| Crystal | Space group | Case | Theory | Remark | Lowest stable charge [e] |
|---|---|---|---|---|---|
| monoclinic HfO2 | P21/c | Sc on Hf's site next to interstitial Li | DFT-HSE06 | some electrons of Sc_Hf–Li_i(-1) may be the host's own; shallow levels aren't counted | -1 |